| compound | space group | functional | result |
|---|---|---|---|
| CsFeH3CP2O10 | P2_1/c, #14 | r2SCAN+U+rVV10 | main component Vzz of the EFG tensor at C 3.69 ×10²¹ V/m²; asymmetry parameter η of the C EFG tensor 0.29 |
| Ca3YPd4 | P4/mmm | DFT (r2SCAN) | main component Vzz of the EFG tensor at Y 1.34 ×10²¹ V/m²; asymmetry parameter η of the Y EFG tensor 0.00 |
| LaBi3Mn8O20 | Pm, #6 | r2SCAN+U | main component Vzz of the EFG tensor at La 11.2 ×10²¹ V/m²; asymmetry parameter η of the La EFG tensor 0.20; size of the La NMR quadrupolar coupling CQ 55.7 MHz; maximum lanthanum nuclear quadrupole resonance (NQR) frequency 11.9 MHz |
| V3CrFe2 | P4/mmm, #123 | DFT (r2SCAN) | main component Vzz of the EFG tensor at Cr 1.96 ×10²¹ V/m²; asymmetry parameter η of the Cr EFG tensor 0.00; size of the Cr NMR quadrupolar coupling CQ 7.09 MHz; maximum chromium nuclear quadrupole resonance (NQR) frequency 3.55 MHz; main component Vzz of the EFG tensor at Fe -1.02 ×10²¹ V/m²; asymmetry parameter η of the Fe EFG tensor 0.00 |
| Y6Sn2BiSe3 | C2/m | r2SCAN+rVV10 | main component Vzz of the EFG tensor at Bi 4.95 ×10²¹ V/m²; asymmetry parameter η of the Bi EFG tensor 0.15; size of the Bi NMR quadrupolar coupling CQ 50.5 MHz; maximum bismuth nuclear quadrupole resonance (NQR) frequency 8.40 MHz |
| La4PdIn3 | P4/mmm | DFT (r2SCAN) | main component Vzz of the EFG tensor at Pd 1.10 ×10²¹ V/m²; asymmetry parameter η of the Pd EFG tensor 0.00; size of the Pd NMR quadrupolar coupling CQ 17.6 MHz; maximum palladium nuclear quadrupole resonance (NQR) frequency 5.28 MHz |
| Zr6AgAu | I4/mmm, #139 | DFT (r2SCAN) | main component Vzz of the EFG tensor at Ag -5.89 ×10²¹ V/m²; asymmetry parameter η of the Ag EFG tensor 0.00 |
| BaMg6Au4 | P-6m2, #187 | DFT (r2SCAN) | main component Vzz of the EFG tensor at Ba -1.66 ×10²¹ V/m²; asymmetry parameter η of the Ba EFG tensor 0.00; size of the Ba NMR quadrupolar coupling CQ 9.48 MHz; maximum barium nuclear quadrupole resonance (NQR) frequency 4.74 MHz |